{"compound": "Hf6RuTe2", "space_group": "P-62m, hexagonal", "method": "r2SCAN", "nearest-neighbour Hf–Ru distance [Å]": 2.63, "nearest-neighbour Hf–Te distance [Å]": 2.97}
{"compound": "CdZnO (Cd fraction 0.125)/Mg0.1875Cd0.125Zn0.6875O, coherently strained to (0001)-oriented Cd0.125Zn0.875O", "method": "HSE06 with spin–orbit coupling", "conduction band offset Ec(Mg0.1875Cd0.125Zn0.6875O) − Ec(Cd0.125Zn0.875O) [eV]": 0.191, "calculated band gap Eg of Cd0.125Zn0.875O [eV]": 2.140, "calculated band gap Eg of Mg0.1875Cd0.125Zn0.6875O [eV]": 2.489}
{"compound": "K4NiAs2", "space_group": "R-3m", "method": "r2SCAN+rVV10", "bulk modulus divided by modulus of rigidity": 2.19, "compressional wave velocity [km s⁻¹]": 3.42, "shear wave velocity [km s⁻¹]": 1.82, "mean sound speed [km s⁻¹]": 2.03, "θ_Debye [K]": 186, "κ_min [W/(m·K)]": 0.37}
{"compound": "RuSi64", "space_group": "P-43m", "method": "r2SCAN", "Bader volume averaged over Ru sites [Å³]": 17.9, "Bader volume averaged over Si sites [Å³]": 19.9}
{"compound": "AgN3O4", "space_group": "Pbca", "method": "r2SCAN shifted to the HSE06 gap", "photon energy hν at the 1 per micron onset of direct absorption [eV]": 3.56, "calculated absorption threshold measured from the band-gap energy [eV]": 0.10, "photon energy hν at the 10 per micron onset of direct absorption [eV]": 3.85, "direct absorption coefficient at 589 nm [per μm]": 0.00, "ideal PCE at 0.5 μm absorber thickness (direct transitions only) [%]": 1.0}
{"compound": "BaCuGa", "space_group": "P-1, triclinic", "method": "r2SCAN+rVV10", "heat of formation [eV per atom]": -0.3}
{"compound": "Tb3Cu4Sn4", "space_group": "Immm", "method": "r2SCAN", "lightness (L*)": 75, "CIELAB a* (+ red, − green)": -1, "color parameter b*": -2, "colour coordinate C* (CIELAB)": 2}
{"compound": "CuCdGaS3", "space_group": "Cm, monoclinic", "method": "HSE06", "volume per atom [Å^3/atom]": 21}
{"compound": "Rb2Ga2Se3S", "space_group": "P1, triclinic", "method": "HSE06", "volume per atom [Å^3/atom]": 33}
{"compound": "MgTiPdPt", "space_group": "F-43m, cubic", "method": "r2SCAN", "electronic density of states at the Fermi level N(EF) [per eV per atom]": 0.72}
{"compound": "HfAlSe", "space_group": "P4/nmm, tetragonal", "method": "SCAN", "D(E) averaged from about 0.2 eV below to about 0.2 eV above EF [states/eV per atom]": 0.388}
{"compound": "SnTe", "space_group": "P6_3/mmc, hexagonal", "measured": "SnTe (Fm-3m): formation enthalpy = -60.7 kJ/mol (298 K)", "method": "HSE06", "remark": "doubtful: it includes the strain energy of another functional's geometry", "heat of formation [eV per atom]": -0.2}